## MgZnSnSb2Te (P3m1), start: HSE06
G0W0 from HSE06 with spin-orbit coupling results
margin of the class by G0W0: 0.25 eV
inversion energy by G0W0 (negative if inverted): -0.25 eV
lasting inversion energy by G0W0: -0.25 eV